NbCuGa2 (P4/mmm) / r²SCAN+rVV10 / heat of formation: -0.33 eV per atom